Calculated properties

r²SCAN gives OsIr [R-3m] a volume of the conventional unit cell (hexagonal axes) of 84.66 Å³ and a number of formula units Z of 3.
r²SCAN predicts that Hg₂Tl₇ [C2/m, no. 12] has a volume of the conventional unit cell of 526.1 Å³ and a number of formula units Z of 2.
r²SCAN gives In₂Bi [Fm-3m, no. 225] a volume of the conventional unit cell (12 atoms) of 415.1 Å³.
r²SCAN gives Li₆MgSiAs₄ [I-42m, no. 121] a volume of the conventional unit cell (Z = 2) of 431.3 Å³.
PET-MAD-S 1.6 (machine-learned potential) gives Sr₂CuO₄ [I4/mmm, no. 139] a volume of the conventional unit cell (14 atoms) of 182.0 Å³.
HSE06+D3 predicts that PtS₂ [R-3m, no. 166] has a volume of the conventional unit cell (hexagonal axes) of 168.0 Å³, a number of formula units Z of 3 and a volume per atom of 18.67 Å³.
r²SCAN+D4 gives ZrH₄Si₂O₄ [P-4m2, no. 115] a volume of the conventional unit cell (11 atoms) of 165.6 Å³ and a volume per atom of 15.05 Å³.
GGA-PBEsol gives breithauptite (NiSb) [P63/mmc] a volume of the conventional unit cell (4 atoms) of 67.34 Å³.
GGA-PBEsol predicts that Sr2Ca [P-3m1] has a volume of the conventional unit cell (Z = 1) of 143.8 Å³.
LDA gives Nb₂Co₃Ag [R-3m, no. 166] (remark: doubtful) a volume of the conventional unit cell (hexagonal axes) of 236.0 Å³ and a number of atoms in the cell of 18.
GGA-PBE gives beta-UO₃ a volume of the conventional unit cell (Z = 10) of 638.8 Å³.
GGA-PBEsol gives CoNi₁₂Cu₃ [P4/mmm, no. 123] a volume of the conventional unit cell of 168.5 Å³ and a number of atoms in the cell of 16.
r²SCAN+rVV10 gives La2HgS4 [C2/m] a volume of the conventional unit cell (28 atoms) of 792.4 Å³.
GGA-PBEsol predicts that TiGeO₄ [Pmn2₁, no. 31] has a volume of the conventional unit cell of 118.9 Å³, a number of atoms in the cell of 12 and a volume per atom of 9.905 Å³.
rSCAN predicts that LaCuAl [P-6m2, no. 187] has a volume of the conventional unit cell (3 atoms) of 68.47 Å³.
GGA-PBEsol gives In₂GaAlN₄ [R3m, no. 160] a volume of the conventional unit cell (hexagonal axes, 24 atoms) of 315.7 Å³ and a volume per atom of 13.15 Å³.
PET-OMAD-S (machine-learned potential) gives Ta [Im-3m] a volume of the conventional unit cell of 35.33 Å³, a number of atoms in the cell of 2 and a volume per atom of 17.66 Å³.
MACE-MPA-0 (machine-learned potential) predicts that Re₇Fe [Fm-3m, no. 225] has a volume of the conventional unit cell of 469.2 Å³ and a number of atoms in the cell of 32.
r²SCAN+U+rVV10 predicts that In₂CrCl₄ [I4/mmm, no. 139] has a volume of the conventional unit cell of 378.7 Å³, a number of formula units Z of 2 and a volume per atom of 27.05 Å³.
GGA-PBEsol predicts that MgY₂Cu [P4mm, no. 99] has a volume of the conventional unit cell of 93.36 Å³ and a number of atoms in the cell of 4.
GGA-PBEsol predicts that KAlO₂ [P-3m1, no. 164] has a volume of the conventional unit cell (4 atoms) of 44.84 Å³ and a volume per atom of 11.21 Å³.
r²SCAN gives Ga6Al4As5P3Sb2 [C2] a volume of the conventional unit cell of 928.0 Å³ and a number of formula units Z of 2.
MACE-MPA-0 (machine-learned potential) predicts that MgGa [P-6m2, no. 187] has a volume of the conventional unit cell of 39.95 Å³, a number of atoms in the cell of 2 and a volume per atom of 19.98 Å³.
r²SCAN+rVV10 predicts that Cs2NaAlAs2 [Ibam] has a volume of the conventional unit cell of 730.8 Å³ and a number of atoms in the cell of 24.
r²SCAN predicts that InSe [I4/mcm] has a volume of the conventional unit cell of 453.1 Å³ and a number of atoms in the cell of 16.
r²SCAN predicts that ScPdSb [P6₃/mmc, no. 194] has a volume of the conventional unit cell (6 atoms) of 122.2 Å³.
LDA predicts that 4H-SnS2 [P63mc] has a volume of the conventional unit cell of 129.1 Å³ and a number of atoms in the cell of 6.
GGA-PBEsol gives ZnSiAs₂ [P3m1, no. 156] a volume of the conventional unit cell (Z = 1) of 86.58 Å³ and a volume per atom of 21.65 Å³.
r²SCAN gives Mn₄FeSb₅ [C2/m, no. 12] a volume of the conventional unit cell of 840.4 Å³, a number of formula units Z of 4 and a volume per atom of 21.01 Å³.
GGA-PBEsol predicts that GaAl₂PN₄ [I-42m, no. 121] has a volume of the conventional unit cell of 176.1 Å³ and a number of atoms in the cell of 16.
PET-OMat-S (machine-learned potential) gives LaYSb₂B₂N₂ [P4mm, no. 99] a volume of the conventional unit cell of 152.6 Å³ and a number of formula units Z of 1.
r²SCAN predicts that CsCl-type PdCu has a volume of the conventional unit cell of 26.46 Å³, a number of formula units Z of 1 and a volume per atom of 13.23 Å³.